Simulation summary

Formula & Symmetry & Theory & Remark & Highest Γ-point phonon frequency [cm^-1] \\
\hline
InGa4As2Sb3 & I-4m2 & MACE-MPA-0 (machine-learned potential) & without LO-TO splitting & 222 \\